DFT results

tetragonal Mn4WTi5 (space group P4/mmm) was studied in r2SCAN, where its cell volume V equals 135.9 Å³ and its number of atoms in the cell equals 10.
orthorhombic GaIn3P2Sb2 (space group Fmm2) was studied in PBEsol, where its volume of the unit cell equals 904.0 Å³ and its number of formula units Z equals 4.
NbW3C4 (space group P63/mmc) was studied in r2SCAN, where its conventional cell volume equals 169.3 Å³ and its number of atoms in the cell equals 16.
Within PET-OMAD-S (machine-learned potential), Ta4Nb2N3 (space group C2/m) is found to have a volume of the unit cell (Z = 2) of 236.5 Å³.